DFT results

Compound & Space group & System & Theory & Remark & Defect formation energy E^f for a mid-gap Fermi level [eV] \\
\hline
Cu$_{2}$MgSnTe$_{4}$ & I$\bar{4}$ & Te-site F, at the allowed chemical potentials that minimize its formation energy & r²SCAN+rVV10 with HSE06 band edges & further charges may be stable & 2.31 \\